First-principles data

Formula  Space group  Theory  Remark  Result
ZrAu2Te3  C2/m, monoclinic  r2SCAN+rVV10  -  band gap pressure coefficient -31.7 meV/GPa; computed volumetric deformation potential of the energy gap 1.44 eV; computed aV (lowest direct gap) 1.44 eV; bulk modulus (K) 45.5 GPa
Mg3As2O8  P2_1/c, monoclinic  r2SCAN  -  band gap pressure coefficient 53.3 meV/GPa; computed volumetric deformation potential of the energy gap -3.59 eV; computed aV (lowest direct gap) -3.79 eV; bulk modulus (K) 67.3 GPa
MnNd4OSe6  P6_3mc, hexagonal  r2SCAN  4f levels left out; 4f moments left out  band gap pressure coefficient -38.8 meV/GPa; computed volumetric deformation potential of the energy gap 2.78 eV; computed aV (lowest direct gap) 2.21 eV; logarithmic volume derivative of the magnetic moment 0.13; bulk modulus (K) 71.6 GPa
Ni2ScAsO6  R3  r2SCAN+U  -  band gap pressure coefficient 12.1 meV/GPa; computed volumetric deformation potential of the energy gap -2.45 eV; computed aV (lowest direct gap) -2.62 eV; logarithmic volume derivative of the magnetic moment 0.07; bulk modulus (K) 204 GPa
TiMnBa2O6  R-3m, rhombohedral  r2SCAN+U  -  band gap pressure coefficient 47.9 meV/GPa; computed volumetric deformation potential of the energy gap -6.69 eV; computed aV (lowest direct gap) -6.59 eV; logarithmic volume derivative of the magnetic moment 0.48; bulk modulus (K) 140 GPa
BaCaSn2O6  Pmn21  r2SCAN  -  band gap pressure coefficient 64.0 meV/GPa; computed volumetric deformation potential of the energy gap -10.0 eV; computed aV (lowest direct gap) -10.2 eV; bulk modulus (K) 157 GPa
CaP2N4  Cc, monoclinic  r2SCAN  -  band gap pressure coefficient 28.4 meV/GPa; computed volumetric deformation potential of the energy gap -3.18 eV; computed aV (lowest direct gap) -3.02 eV; bulk modulus (K) 112 GPa
Cr3AgO8  C2/m, monoclinic  r2SCAN+U  -  band gap pressure coefficient -47.4 meV/GPa; computed volumetric deformation potential of the energy gap 2.00 eV; computed aV (lowest direct gap) 2.06 eV; logarithmic volume derivative of the magnetic moment -0.03; bulk modulus (K) 42.2 GPa